DFT results

| formula | symmetry | theory | result | experimental value |
|---|---|---|---|---|
| szomolnokite (FeSO4·H2O) | - | HSE06 hybrid DFT | electronic permittivity 2.62; refractive index 1.62; birefringence 0.077; reflectance below the gap 0.056; electronic polarisability 7.71 Å³ per formula unit | refractive index 1.624 (szomolnokite, at 589 nm, single tabulated value) |
| chalcopyrite copper aluminum sulfide | I-42d | r2SCANh | electronic permittivity 5.56; lowest optical vibration at Γ 82 cm⁻¹; highest vibration at Γ, with the longitudinal shift 500 cm⁻¹ | - |